{"formula": "CaAu2In3", "sg": "Pmc21, no. 26", "xc": "DFT (r2SCAN)", "energy above hull [meV/atom]": 32, "cohesive energy [eV/atom]": 3.20, "states at Fermi level [per eV per atom]": 0.31, "unenhanced Sommerfeld coefficient [mJ/(mol K²)]": 4.32, "density [g/cm³]": 9.35, "formation energy with spin-orbit coupling [eV/atom]": -0.526}
{"formula": "Y3Pd2Pt", "sg": "P21/m", "xc": "DFT (r2SCAN)", "energy above hull [meV/atom]": 0.0, "cohesive energy [eV/atom]": 5.45, "states at Fermi level [per eV per atom]": 0.60, "unenhanced Sommerfeld coefficient [mJ/(mol K²)]": 8.52, "density [g/cm³]": 8.42, "formation energy with spin-orbit coupling [eV/atom]": -1.061}
{"formula": "Mg6Ir", "sg": "Cmcm, no. 63", "xc": "DFT (r2SCAN)", "energy above hull [meV/atom]": 42, "cohesive energy [eV/atom]": 2.68, "states at Fermi level [per eV per atom]": 0.44, "unenhanced Sommerfeld coefficient [mJ/(mol K²)]": 7.21, "density [g/cm³]": 3.97, "formation energy with spin-orbit coupling [eV/atom]": -0.185}
{"formula": "SrPdAgAs2", "sg": "P4/nmm, no. 129", "xc": "DFT (r2SCAN)", "energy above hull [meV/atom]": 5, "cohesive energy [eV/atom]": 3.62, "states at Fermi level [per eV per atom]": 0.28, "unenhanced Sommerfeld coefficient [mJ/(mol K²)]": 3.30, "density [g/cm³]": 7.13}
{"formula": "ScRh3P2", "sg": "C2/m", "xc": "DFT (r2SCAN)", "energy above hull [meV/atom]": 46, "cohesive energy [eV/atom]": 5.59, "states at Fermi level [per eV per atom]": 0.28, "unenhanced Sommerfeld coefficient [mJ/(mol K²)]": 4.02, "density [g/cm³]": 7.84}
{"formula": "EuCuP2O7", "sg": "P-1, no. 2", "xc": "DFT (r2SCAN)", "energy above hull [meV/atom]": 0.0, "cohesive energy [eV/atom]": 5.43, "states at Fermi level [per eV per atom]": 0.64, "unenhanced Sommerfeld coefficient [mJ/(mol K²)]": 16.5, "density [g/cm³]": 5.04}
{"formula": "Sc2MgNi2", "sg": "Immm, no. 71", "xc": "DFT (r2SCAN)", "energy above hull [meV/atom]": 43, "cohesive energy [eV/atom]": 4.15, "states at Fermi level [per eV per atom]": 0.73, "unenhanced Sommerfeld coefficient [mJ/(mol K²)]": 8.55, "density [g/cm³]": 4.54}
{"formula": "Pd3In2As", "sg": "Cmcm, no. 63", "xc": "DFT (r2SCAN)", "energy above hull [meV/atom]": 34, "cohesive energy [eV/atom]": 3.82, "states at Fermi level [per eV per atom]": 0.48, "unenhanced Sommerfeld coefficient [mJ/(mol K²)]": 6.78, "density [g/cm³]": 9.17}
{"formula": "V2CoRh6", "sg": "Fmmm, no. 69", "xc": "DFT (r2SCAN)", "energy above hull [meV/atom]": 89, "cohesive energy [eV/atom]": 5.48, "states at Fermi level [per eV per atom]": 0.70, "unenhanced Sommerfeld coefficient [mJ/(mol K²)]": 14.94, "density [g/cm³]": 10.83}
{"formula": "Li2V6O15", "sg": "C2/m, no. 12", "xc": "r2SCAN+U", "energy above hull [meV/atom]": 29, "states at Fermi level [per eV per atom]": 0.12, "unenhanced Sommerfeld coefficient [mJ/(mol K²)]": 6.7, "density [g/cm³]": 3.57}
{"formula": "Ti3Ta3Sn2", "sg": "Pmm2, no. 25", "xc": "DFT (r2SCAN)", "energy above hull [meV/atom]": 72, "cohesive energy [eV/atom]": 5.74, "states at Fermi level [per eV per atom]": 0.80, "unenhanced Sommerfeld coefficient [mJ/(mol K²)]": 15.12, "density [g/cm³]": 10.45, "formation energy with spin-orbit coupling [eV/atom]": -0.186}
{"formula": "AgAuP4", "sg": "Cmmm", "xc": "DFT (r2SCAN)", "energy above hull [meV/atom]": 64, "cohesive energy [eV/atom]": 3.35, "states at Fermi level [per eV per atom]": 0.24, "unenhanced Sommerfeld coefficient [mJ/(mol K²)]": 3.42, "density [g/cm³]": 6.04, "formation energy with spin-orbit coupling [eV/atom]": -0.047}
{"formula": "CaTi2Rh3", "sg": "P4/mmm", "xc": "DFT (r2SCAN)", "energy above hull [meV/atom]": 0.0, "cohesive energy [eV/atom]": 5.37, "states at Fermi level [per eV per atom]": 0.63, "unenhanced Sommerfeld coefficient [mJ/(mol K²)]": 8.88, "density [g/cm³]": 7.43}
{"formula": "SrRuAl4", "sg": "Pmma", "xc": "DFT (r2SCAN)", "energy above hull [meV/atom]": 86, "cohesive energy [eV/atom]": 4.19, "states at Fermi level [per eV per atom]": 0.47, "unenhanced Sommerfeld coefficient [mJ/(mol K²)]": 6.60, "density [g/cm³]": 4.08}
{"formula": "Ti2BiS", "sg": "R3m, no. 160", "xc": "DFT (r2SCAN)", "energy above hull [meV/atom]": 107, "cohesive energy [eV/atom]": 4.49, "states at Fermi level [per eV per atom]": 0.76, "unenhanced Sommerfeld coefficient [mJ/(mol K²)]": 7.16, "density [g/cm³]": 7.53, "formation energy with spin-orbit coupling [eV/atom]": -0.822}
{"formula": "Sc12Ni6Pt", "sg": "Im-3, no. 204", "xc": "DFT (r2SCAN)", "energy above hull [meV/atom]": 53, "cohesive energy [eV/atom]": 4.74, "states at Fermi level [per eV per atom]": 0.89, "unenhanced Sommerfeld coefficient [mJ/(mol K²)]": 40.1, "density [g/cm³]": 5.13, "formation energy with spin-orbit coupling [eV/atom]": -0.424}
{"formula": "ordered Mg2.5Zn2.5Pd", "sg": "Immm, no. 71", "xc": "DFT (r2SCAN)", "energy above hull [meV/atom]": 83, "cohesive energy [eV/atom]": 2.32, "states at Fermi level [per eV per atom]": 0.26, "unenhanced Sommerfeld coefficient [mJ/(mol K²)]": 3.66, "density [g/cm³]": 5.30}
{"formula": "Fe3RhAs4", "sg": "Pm, no. 6", "xc": "DFT (r2SCAN)", "energy above hull [meV/atom]": 87, "cohesive energy [eV/atom]": 4.05, "states at Fermi level [per eV per atom]": 0.37, "unenhanced Sommerfeld coefficient [mJ/(mol K²)]": 6.96, "density [g/cm³]": 8.06}
{"formula": "La3BiS2", "sg": "P-3m1, no. 164", "xc": "r2SCAN+rVV10", "energy above hull [meV/atom]": 58, "cohesive energy [eV/atom]": 5.59, "states at Fermi level [per eV per atom]": 0.43, "unenhanced Sommerfeld coefficient [mJ/(mol K²)]": 6.12, "density [g/cm³]": 6.67, "formation energy with spin-orbit coupling [eV/atom]": -2.019}
{"formula": "Mn2AlSi", "sg": "Pmmm", "xc": "DFT (r2SCAN)", "energy above hull [meV/atom]": 51, "cohesive energy [eV/atom]": 3.97, "states at Fermi level [per eV per atom]": 0.38, "unenhanced Sommerfeld coefficient [mJ/(mol K²)]": 3.60, "density [g/cm³]": 5.28}
{"formula": "Zr2Mn3", "sg": "Fdd2, no. 43", "xc": "DFT (r2SCAN)", "energy above hull [meV/atom]": 108, "cohesive energy [eV/atom]": 4.26, "states at Fermi level [per eV per atom]": 0.77, "unenhanced Sommerfeld coefficient [mJ/(mol K²)]": 9.10, "density [g/cm³]": 6.40}
{"formula": "CsKReS4", "sg": "P21/m", "xc": "r2SCAN+rVV10", "energy above hull [meV/atom]": 17, "cohesive energy [eV/atom]": 4.10, "states at Fermi level [per eV per atom]": 0.43, "unenhanced Sommerfeld coefficient [mJ/(mol K²)]": 7.07, "density [g/cm³]": 3.92, "formation energy with spin-orbit coupling [eV/atom]": -0.949}
{"formula": "La4Pd12Sn", "sg": "Im-3m, no. 229", "xc": "DFT (r2SCAN)", "energy above hull [meV/atom]": 0.0, "cohesive energy [eV/atom]": 4.86, "states at Fermi level [per eV per atom]": 0.30, "unenhanced Sommerfeld coefficient [mJ/(mol K²)]": 11.9, "density [g/cm³]": 9.85, "formation energy with spin-orbit coupling [eV/atom]": -0.847}
{"formula": "BaAl4", "sg": "I4/mmm, no. 139", "xc": "DFT (r2SCAN)", "energy above hull [meV/atom]": 316, "cohesive energy [eV/atom]": 3.24, "states at Fermi level [per eV per atom]": 0.37, "unenhanced Sommerfeld coefficient [mJ/(mol K²)]": 4.30, "density [g/cm³]": 3.44, "observed": "density = 3.54 g/cm³ (X-ray density)"}
{"formula": "BaCu2", "sg": "P6/mmm, no. 191", "xc": "DFT (r2SCAN)", "energy above hull [meV/atom]": 42, "cohesive energy [eV/atom]": 3.26, "states at Fermi level [per eV per atom]": 0.44, "unenhanced Sommerfeld coefficient [mJ/(mol K²)]": 3.09, "density [g/cm³]": 5.96}
{"formula": "ScRuIrSn", "sg": "F-43m, no. 216", "xc": "DFT (r2SCAN)", "energy above hull [meV/atom]": 0.0, "cohesive energy [eV/atom]": 5.90, "states at Fermi level [per eV per atom]": 0.09, "unenhanced Sommerfeld coefficient [mJ/(mol K²)]": 0.84, "density [g/cm³]": 11.66, "formation energy with spin-orbit coupling [eV/atom]": -0.707}
{"formula": "Pu2Ti2O5Se2", "sg": "I4/mmm, no. 139", "xc": "DFT (r2SCAN)", "energy above hull [meV/atom]": 0.0, "cohesive energy [eV/atom]": 6.17, "states at Fermi level [per eV per atom]": 0.07, "unenhanced Sommerfeld coefficient [mJ/(mol K²)]": 1.8, "density [g/cm³]": 7.71, "formation energy with spin-orbit coupling [eV/atom]": -2.960}
{"formula": "Sc5Al2", "sg": "R-3m, no. 166", "xc": "DFT (r2SCAN)", "energy above hull [meV/atom]": 62, "cohesive energy [eV/atom]": 4.17, "states at Fermi level [per eV per atom]": 0.85, "unenhanced Sommerfeld coefficient [mJ/(mol K²)]": 14.07, "density [g/cm³]": 3.07}
{"formula": "MgNiRh4Al2", "sg": "P4/mmm, no. 123", "xc": "DFT (r2SCAN)", "energy above hull [meV/atom]": 21, "cohesive energy [eV/atom]": 5.15, "states at Fermi level [per eV per atom]": 0.28, "unenhanced Sommerfeld coefficient [mJ/(mol K²)]": 5.20, "density [g/cm³]": 8.55}
{"formula": "La2GaGe3", "sg": "Fmmm, no. 69", "xc": "DFT (r2SCAN)", "energy above hull [meV/atom]": 56, "cohesive energy [eV/atom]": 4.48, "states at Fermi level [per eV per atom]": 0.45, "unenhanced Sommerfeld coefficient [mJ/(mol K²)]": 6.30, "density [g/cm³]": 6.56}
{"formula": "In2S", "sg": "R-3m, no. 166", "xc": "r2SCAN+rVV10", "energy above hull [meV/atom]": 84, "cohesive energy [eV/atom]": 3.18, "states at Fermi level [per eV per atom]": 0.29, "unenhanced Sommerfeld coefficient [mJ/(mol K²)]": 2.04, "density [g/cm³]": 5.89, "observed": "In2S (phase not stated): density = 5.87 g/cm³"}
{"formula": "Ga5Sn", "sg": "Cmmm, no. 65", "xc": "DFT (r2SCAN)", "energy above hull [meV/atom]": 171, "cohesive energy [eV/atom]": 2.74, "states at Fermi level [per eV per atom]": 0.35, "unenhanced Sommerfeld coefficient [mJ/(mol K²)]": 4.98, "density [g/cm³]": 6.56, "formation energy with spin-orbit coupling [eV/atom]": 0.172}